Q: What does PET-MAD-S 1.6+D3(BJ) (machine-learned potential) give for SnPtS₄ (space group P2/m)?
A: The unit cell volume (Z = 1) is 124.3 Å³.

Q: What does HSE give for ZrSn₃O₈ (space group Immm)?
A: The cell volume V is 294.4 Å³ and the number of atoms in the cell is 24.

Task: estimate the LDA result for AlN (space group Fm-3m).
Answer: volume of the unit cell (Z = 4) 64.82 Å³

Q: What does GGA-PBE give for CdZnTe₂ (space group I4̄2d)?
A: The cell volume V is 530.4 Å³ and the number of formula units Z is 4.

Task: estimate the GGA-PBE result for GdHgPb (space group P6₃/mmc).
Answer: unit cell volume 165.1 Å³ and number of atoms in the cell 6

Task: estimate the r2SCAN+U result for Na₂MnGa₂O₆ (space group C2/m).
Answer: unit cell volume (Z = 2) 240.9 Å³ and volume per atom 10.95 Å³

Task: estimate the r²SCAN result for Ni₂CuAl₅ (space group R3m).
Answer: unit cell volume (hexagonal axes, 24 atoms) 345.8 Å³

Q: What does r²SCAN give for ordered Ga₀.₅Al₀.₅BO₃ (space group R3̄)?
A: The conventional cell volume (hexagonal axes, 30 atoms) is 247.2 Å³.

Task: estimate the optB88-vdW result for BaSrPd₂As₂ (space group P3̄m1).
Answer: unit cell volume 150.8 Å³ and number of formula units Z 1

Task: estimate the PET-MAD-S 1.6 (machine-learned potential) result for B₄PAs₂Sb (space group R3m).
Answer: unit cell volume (hexagonal axes) 342.0 Å³ and number of atoms in the cell 24

Q: What does GGA-PBEsol give for K₂PbSe₂O₈ (space group R3̄m)?
A: The cell volume V (hexagonal axes, Z = 3) is 593.2 Å³ and the volume per atom is 15.21 Å³.

Q: What does HSE12 give for GaAl₂BP₄ (space group R3m)?
A: The unit cell volume (hexagonal axes) is 436.2 Å³ and the number of atoms in the cell is 24.